First-principles data

compound & space group & theory & result \\
\hline
triclinic Mg$_{4}$ZnSSe$_{4}$ & P1 & HSE06 & conventional cell volume 248.4 Å³; number of formula units Z 1 \\
tetragonal YZn$_{2}$AlGa & P4/nmm & PET-OMat-S (machine-learned potential) & cell volume 184.3 Å³; number of atoms in the cell 10 \\
orthorhombic MnFe$_{2}$Al$_{3}$ & Pmmm & r2SCAN & volume of the unit cell 78.90 Å³; number of formula units Z 1 \\
tetragonal ZnAl$_{2}$Se$_{4}$ & I-4 & r2SCAN & unit-cell volume (Z = 2) 338.6 Å³ \\
triclinic C$_{10}$H$_{10}$O$_{7}$ & P-1 & r2SCAN+rVV10 & volume of the unit cell (Z = 2) 493.6 Å³; volume per atom 9.140 Å³ \\
tetragonal Bi & P4/nmm & PBEsol & cell volume 66.67 Å³; number of atoms in the cell 2; volume per atom 33.34 Å³ \\
orthorhombic Ca$_{2}$SnO$_{4}$ & Pnma & rigid-ion Morse (force field) & cell volume (Z = 4) 429.8 Å³ \\
Cs2O & Fd-3m & r2SCAN+rVV10 & unit cell volume 1538 Å³; number of formula units Z 16 \\